First-principles data

Am2SSe2 [Cmcm, #63]; r2SCAN+rVV10; site moments (Se): -0.22 μB; site moments (S): -0.18 μB
S2Se4Ta2V [R3m, #160]; r2SCAN+rVV10; site moments (V): 1.12 μB
Rb3CmF8 [I4/mmm, #139]; DFT-r2SCAN; site moments (Cm): 5.06 μB
CrNbSe5 [P21/m, #11]; r2SCAN+rVV10; site moments (Cr): 2.81 μB; site moments (Nb): 0.09 μB
FrK2O8P2Yb [P-3m1, #164]; DFT-r2SCAN; site moments (Yb): 0.93 μB
Br8HgTlV2 [P1, #1]; r2SCAN+U+rVV10; site moments (Hg): -0.32 μB
Ba2EuO6U [P21/c, #14]; DFT-r2SCAN; site moments (Eu): 6.20 μB; site moments (U): 0.58 μB
GeMn3Rh4 [I4/mmm, #139]; DFT-r2SCAN; site moments (Rh): 0.48 μB; site moments (Ge): -0.04 μB